First-principles data

Within r2SCAN, RhPd₂Cu₅(100) surface in I4/mmm (5.7 Å thick layer) is found to have a surface energy of 1.79 J/m^2.